Computed values

r²SCAN predicts that RuAl6Ge2 (P-62m) has an energy above hull (E_hull) of 91 meV/atom, an E_coh of 4.13 eV/atom, a DOS at EF of 0.25 per eV per atom, an unenhanced Sommerfeld coefficient γ of 5.31 mJ/(mol K²) and a D_calc of 4.59 g cm⁻³.
r2SCAN+rVV10 predicts that amorphous Hf53Al19Nb17Zr11 oxide (remark: a learned potential made the glass) has a lattice vibrational entropy at 300 K of 2.24 k_B per atom and a vibrational zero-point energy of 72.5 meV/atom.
r²SCAN predicts that Sc6Pd5In (Immm) has an energy above hull (E_hull) of 31 meV/atom, an E_coh of 4.75 eV/atom, a DOS at EF of 0.64 per eV per atom, an unenhanced Sommerfeld coefficient γ of 18.0 mJ/(mol K²) and a D_calc of 6.82 g cm⁻³.
r²SCAN predicts that BaMo3As3 (P6_3/m) has an energy above hull (E_hull) of 31 meV/atom, an E_coh of 4.50 eV/atom, a DOS at EF of 0.61 per eV per atom, an unenhanced Sommerfeld coefficient γ of 10.01 mJ/(mol K²) and a D_calc of 6.70 g cm⁻³.